Calculated properties

With r2SCAN meta-GGA, we obtain for orthorhombic FeNi$_4$Pt$_3$ (Immm) a states at Fermi level with spin-orbit coupling of 0.82 per eV per atom and a cohesive energy with spin-orbit coupling of 4.96 eV/atom.

Calculations on tetragonal Ni$_8$Te (I4/mmm) with r2SCAN + spin-orbit coupling yield a magnetic anisotropy constant of -0.71 MJ/m³, a magnetic anisotropy energy of -0.057 meV per magnetic atom and a spin magnetisation of 0.43 T.

Calculations on electrons in antiperovskite Er$_3$AlC with r2SCAN + spin-orbit coupling (remark: The undoped crystal's own electrons and holes change the coefficient by 10 μV/K or more up to 10²⁰ per cm³ at 300 K, up to 10²⁰ at 600 K and up to 10²¹ at 900 K, and the second set's often at heavier doping and lower temperature too. Those values hang on the overlap, and on giving electrons and holes the same relaxation time. r2SCAN can close a real gap. In the DFT code and without spin-orbit coupling, HSE06 gives these bands no gap) yield a highest power factor over relaxation time (300 K) of 4.6 ×10¹⁰ W/(m K² s), a highest power factor over relaxation time (600 K) of 15 ×10¹⁰ W/(m K² s) and a highest power factor over relaxation time (900 K) of 25 ×10¹⁰ W/(m K² s).

Calculations on the (100) surface of Hf2PdSb3 (P-4m2) (ending in half a plane of HfSb2 over HfPdSb) with r2SCAN meta-GGA yield a surface energy of 1.25 J/m².